Calculated properties

GaInPAs (space group P3m1, no. 156) (-2.4% (0001) biaxial strain) was studied in DFT-PBEsol, where its frequency of the lowest Γ-point optical mode (negative values denote imaginary frequencies) equals 47.19 1/cm. Within at 0 K, r2SCAN, W2RbCsO6F2 (space group P1, no. 1) is found to have a maximum clamped Pockels coefficient r^S of 71.91 pm/V, a clamped Pockels figure of merit n³r maximised over direction of 576.0 pm/V and a maximum ratio of clamped n³r to the dielectric constant in the field direction of 18.97 pm/V.